{"formula": "Sc3AlGe2Se2", "sg": "I4/mmm", "xc": "SevenNet-0 (machine-learned potential)", "unit-cell volume (Z = 2) [Å³]": 331.9}
{"formula": "Y₂Au₂Ga", "sg": "Cmmm", "xc": "rev-vdW-DF2", "cell volume V (10 atoms) [Å³]": 219.8}
{"formula": "MgHg3Se4", "sg": "P-43m", "xc": "DFT (PBEsol)", "cell volume V (8 atoms) [Å³]": 226.3, "volume per atom [Å³]": 28.29}
{"formula": "InAlSb₂", "sg": "P3m1", "xc": "PET-OMat-S (machine-learned potential)", "unit cell volume [Å³]": 133.1, "number of formula units Z": 1, "volume per atom [Å³]": 33.29}
{"formula": "KAsSe₂", "sg": "Cc", "xc": "BLYP", "unit cell volume (Z = 8) [Å³]": 1212}
{"formula": "In₃AlO₆", "sg": "Cm", "xc": "DFT (PBE)", "cell volume [Å³]": 254.8, "number of formula units Z": 2}
{"formula": "NaCrP₂S₆", "sg": "P2₁/c", "xc": "r2SCAN meta-GGA", "unit-cell volume [Å³]": 919.6, "number of formula units Z": 4}
{"formula": "alpha-SnS", "xc": "revPBE", "cell volume (Z = 4) [Å³]": 219.7}
{"formula": "InGa₂Sb₂Bi", "sg": "P3m1", "xc": "DFT (PBEsol)", "cell volume V (Z = 1) [Å³]": 189.7, "volume per atom [Å³]": 31.61}
{"formula": "PbGe", "sg": "I4̄m2", "xc": "r2SCAN meta-GGA", "volume of the conventional unit cell [Å³]": 102.6, "number of atoms in the cell": 4}
{"formula": "Ca₇Mn₈Si₁₇O₄₈", "sg": "P1", "xc": "r²SCAN+U", "volume of the conventional unit cell (Z = 1) [Å³]": 936.0}
{"formula": "Ac₆AsS₅", "sg": "P3̄m1", "xc": "r2SCAN meta-GGA", "cell volume (Z = 1) [Å³]": 350.3, "volume per atom [Å³]": 29.19}
{"formula": "HfGeO₄", "sg": "I4̄m2", "xc": "DFT (PBEsol)", "conventional cell volume (12 atoms) [Å³]": 147.4, "volume per atom [Å³]": 12.28}
{"formula": "ZrNb₂Al", "sg": "P4/mmm", "xc": "PET-OMAD-S (machine-learned potential)", "cell volume V [Å³]": 73.28, "number of atoms in the cell": 4, "volume per atom [Å³]": 18.32}
{"formula": "Fe₃IrSi₄", "sg": "R3", "xc": "r2SCAN meta-GGA", "conventional cell volume (hexagonal axes) [Å³]": 280.6, "number of atoms in the cell": 24}
{"formula": "ZnSBr₂", "sg": "C2", "xc": "r2SCAN meta-GGA", "volume of the unit cell (Z = 16) [Å³]": 2012}